Calculated properties

According to r2SCAN+rVV10, pyrite-type ZnSe2 in Pa-3 has a volume of the conventional unit cell of 246.8 Å³ and a number of formula units Z of 4.